Simulation summary

1. RbI (Cmcm): TDDFT on the F centre (PBE0, in an embedded cluster) mean energy of the F centre's absorption band by TDDFT 1.93 eV, photon energy of the lowest part of the F centre's band by TDDFT 1.84 eV, splitting of the F centre's band by TDDFT 0.16 eV